Simulation summary

Calculations on the (10-1) facet of monoclinic CdCu2GeSe3Te (Cm) with r²SCAN (remark: may be polar) yield a surface energy per unit area of 0.43 J m⁻².

Calculations on monoclinic Au2O11Se4 (C2/c) with r²SCAN yield an energy above hull (E_hull) of 0.0 meV atom⁻¹, a cohesive energy of 3.41 eV per atom, a density ρ of 5.65 g/cm3 and an E_form (SOC) of -0.584 eV per atom.

Calculations on tetragonal CuGa3Sn4Sr2 (P-4m2) with r²SCAN yield a 5s orbital population per Sn atom (occupied states) of 1.4, a band center ε_5s − E_F of occupied Sn states of -7.49 eV, a 5p orbital population per Sn atom (occupied states) of 2.9 and a band center ε_5p − E_F of occupied Sn states of -3.12 eV.

Calculations on orthorhombic Ba6OS15Ti5 (C2221) with r²SCAN yield a high-frequency dielectric constant ε_∞ of 7.72, an ε_ion of 37.7, an index of refraction (n) of 2.78, a birefringence Δn of 0.190, a reflectance in the transparent region below the gap of 0.222 and an electronic part of the polarisability (α_el) of 105 Å³ per formula unit.

Calculations on rhombohedral F3Ti with LAK yield a spin contribution to the Ti magnetic moment of 0.71 μ_B.

Calculations on Gd3O4Cl (Cmcm) with r²SCAN yield a mean Bader atomic volume of gadolinium of 15.8 Å³, a mean Bader atomic volume of oxygen of 15.7 Å³ and a mean Bader atomic volume of chlorine of 31.8 Å³.

Calculations on n-type conduction in tetragonal FePtSb2Zr2 (I-42d) with r2SCAN with spin–orbit coupling (remark: The undoped crystal's own electrons and holes change the coefficient by 10 μV/K or more up to 10¹⁸ per cm³ at 900 K, and the second set's often at heavier doping and lower temperature too. Those values hang on the gap, and on giving electrons and holes the same relaxation time. HSE06 gives these bands a gap of 1.54 eV) yield a thermopower S with 1e+18 carriers/cm³ at 300 K of -676 uV/K, a thermopower S with 1e+19 carriers/cm³ at 300 K of -478 uV/K, a thermopower S with 1e+20 carriers/cm³ at 300 K of -284 uV/K and a thermopower S with 1e+21 carriers/cm³ at 300 K of -116 uV/K.

With r²SCAN, we obtain for tetragonal IrMgSn4 (I4/mcm) an imaginary part of the interband dielectric function at 3 eV of 22 and an imaginary part of the interband dielectric function at 5 eV of 9.5.

With r²SCAN, we obtain for trigonal BaLiPt2Sn2 (P-3m1) a shortest Pt–Sn bond length of 2.66 Å, a shortest Li–Sn bond length of 2.98 Å and a shortest Ba–Pt bond length of 3.64 Å.

Calculations on monoclinic C10H16CdN6NiO2 (C2/c) with r2SCAN+rVV10 yield an effective electron mass at 3° to the [101] direction of 5.3 m_0 and an effective electron mass at 12° to the [10−1] direction of 29 m_0.

With r2SCAN+rVV10, we obtain for monoclinic C14H12CuN4O4 (C2/c) a V_zz(Cu) of 4.51 ×10²¹ V/m², an electric field gradient asymmetry η at the copper nucleus of 0.81, a magnitude of the Cu quadrupole coupling constant of 24.0 MHz and a highest Cu NQR frequency of 13.2 MHz.

With PET-MAD-S 1.6 (machine-learned potential), we obtain for BaLuTe2Br (P4/mmm) an elastic tensor component C44 of 12.13 GPa, a ν_H of 0.288, a polycrystalline longitudinal elastic wave velocity v_l of 3.355 km/s, a transverse elastic wave velocity in the polycrystal of 1.831 km/s and a Debye temperature Θ_D from the average sound velocity of 183.8 K.

Calculations on tetragonal Bi2ErIO4 (P4/mmm) with r2SCAN shifted to the HSE06 gap yield a real part of the refractive index at 589 nm with the electric field perpendicular to c of 2.58 and an index of refraction along c at a wavelength of 589 nm of 2.49.

Calculations on the (100) facet of cubic Ga4In3Sr11 (Fm-3m) (Sr6In4 termination above 4 Sr) with r²SCAN yield an electron work function of 2.96 eV.

With r²SCAN, we obtain for hexagonal Ga2Sr (P6/mmm) (+3% strain applied along the [1-100] axis) an avg. transverse strain ε_T of -0.492 %.

With r2SCAN+rVV10, we obtain for Y6SbAs2Se3 (C2/m) an elastic modulus c44 of 83.2 GPa, an elastic modulus c55 of 41.9 GPa, an elastic modulus c66 of 38.3 GPa, an elastic modulus c15 of 20.4 GPa, an elastic modulus c25 of -10.3 GPa and an elastic modulus c35 of -7.6 GPa.

With r²SCAN, we obtain for rhombohedral C2LiN4Na3 (R-3) a density ρ of 1.91 g/cm3, an energy relative to competing phases of 47 meV atom⁻¹ and a cohesive energy of 4.50 eV per atom.

Calculations on cubic TaZn7 (Fm-3m) with GGA-PBEsol yield a frequency of the lowest Γ-point optical mode (negative values denote imaginary frequencies) of 18.41 1/cm.

With r²SCAN, we obtain for tetragonal O2SScY (P4mm) (at T = 300 K) an upper cut-off frequency enclosing 50% of the integrated spectral thermal conductivity κ(ω) for 100 nm grains of 100 1/cm and an upper cut-off frequency enclosing 90% of the integrated spectral thermal conductivity κ(ω) for 100 nm grains of 343 1/cm.

With r2SCAN+rVV10 with HSE06 band edges, we obtain for P43212 ZnP2(001) on Fm-3m ZrO2(110) a valence band offset of ZnP2 with respect to ZrO2 of 2.66 eV and a conduction band offset of ZnP2 with respect to ZrO2 of -0.21 eV.

Calculations on Cu2Mn3O8 (C2/m) with r2SCAN+U yield an elastic modulus c44 of 64.8 GPa, an elastic modulus c55 of 82.7 GPa, an elastic modulus c66 of 70.7 GPa, an elastic modulus c15 of 5.0 GPa, an elastic modulus c25 of -10.2 GPa and an elastic modulus c35 of -42.4 GPa.

Calculations on Ca3Ga2 (C2/c) with r²SCAN yield a volume per atom of 27.1 Å3/atom.

Calculations on MgVN2 (R-3m) (spins ferromagnetic) with GGA-PBEsol yield a magnetic moment per atom of 0.07 μ_B/atom.

With r²SCAN, we obtain for monoclinic Ge2Na2O5 (P21/c) a shear modulus G of 27 GPa and a Young's modulus of elasticity of 67 GPa.